Simulation summary

crystal & space group & case & method & result \\
\hline
Ba2Pd6AsP & R-3m, no. 166 & - & DFT-r2SCAN & plasma frequency ωp 2.81 eV; rms Fermi velocity ⟨v_F²⟩^(1/2) 3.51 ×10⁵ m/s; bulk resistivity × electron mean free path 24.4 ×10⁻¹⁶ Ω m²; smallest intraband plasma frequency 2.30 eV; maximum Drude plasma frequency 3.03 eV; figure of merit ρλ along the optimal transport axis 21.6 ×10⁻¹⁶ Ω m² \\
C11H14N2O4S & P21, no. 4 & - & r²SCAN+rVV10 & electron band mass 6.00 m₀ \\
BaIrTeO6 & P312, no. 149 & - & DFT-r2SCAN & Pugh ratio (K/G) 2.61; longitudinal wave speed cL 4.78 km s⁻¹; vt 2.41 km s⁻¹; vm 2.70 km s⁻¹; θD 322 K; lower limit of lattice thermal conductivity 0.86 W/(m K) \\
RbK2MnS4 & I-42m, no. 121 & - & r²SCAN+rVV10 & energy separation to the next valence band of the same spin 0.00 eV \\
YCuIn & P-62m, no. 189 & - & DFT-r2SCAN & phonon contribution to the Helmholtz free energy (T = 50 K) 23 meV atom⁻¹; phonon contribution to the Helmholtz free energy (T = 100 K) 18 meV atom⁻¹; phonon contribution to the Helmholtz free energy (T = 200 K) -6 meV atom⁻¹; phonon contribution to the Helmholtz free energy (T = 298 K) -42 meV atom⁻¹; phonon contribution to the Helmholtz free energy (T = 600 K) -194 meV atom⁻¹; phonon contribution to the Helmholtz free energy (T = 1000 K) -456 meV atom⁻¹ \\
Zn5Ni2O9 & I41/acd, no. 142 & temperature: 300 & Boltzmann equation in PET-MAD, on a structure that the potential relaxed and DFT didn't & directionally averaged lattice contribution to the thermal conductivity at 300 K (MLFF + BTE) 4.13 W/(m K); largest principal value of the lattice thermal conductivity tensor at 300 K (machine learning interatomic potential, phonon BTE) 4.46 W/(m K); Boltzmann-transport lattice thermal conductivity κl along the poorest-conducting direction at 300 K from a machine-learned force field 3.97 W/(m K); lattice thermal conductivity anisotropy ratio κ_max/κ_min at 300 K (BTE, machine-learned potential) 1.12; Tr(κL)/3 of the isotope-pure crystal at 300 K from the phonon Boltzmann equation with an ML interatomic potential 4.16 W/(m K); mean frequency-normalised phonon linewidth at 300 K from MLIP-based Boltzmann transport 2.82 % \\
La2OsAgC & P4/mmm, no. 123 & - & DFT-r2SCAN & average net Bader charge per La atom 1.54 e; average net Bader charge per Os atom -0.63 e; average net Bader charge per Ag atom -0.97 e; average net Bader charge per C atom -1.47 e \\
Ba3Hf2O5S2 & I4/mmm, no. 139 & holes & r²SCAN with spin–orbit coupling & thermopower at 900 K for a doping level of 1e+18 cm⁻³ 790 μV/K; thermopower at 900 K for a doping level of 1e+19 cm⁻³ 592 μV/K; thermopower at 900 K for a doping level of 1e+20 cm⁻³ 393 μV/K; thermopower at 900 K for a doping level of 1e+21 cm⁻³ 193 μV/K \\